hexagonal GaTe [P63/mmc]
functional: PBE+D4
conventional cell volume: 236.5 Å³
number of atoms in the cell: 8

BaCu6Ge2S8 [Pbcm]
functional: HSE06 hybrid DFT
conventional cell volume (68 atoms): 1308 Å³
volume per atom: 19.23 Å³

Na3BrI2 [P-3m1]
functional: PET-OMAD-S (machine-learned potential)
volume of the conventional unit cell: 183.3 Å³
number of formula units Z: 1
volume per atom: 30.56 Å³

K2NaRbAg2Bi2 [Pm]
functional: BLYP
cell volume: 300.5 Å³
number of formula units Z: 1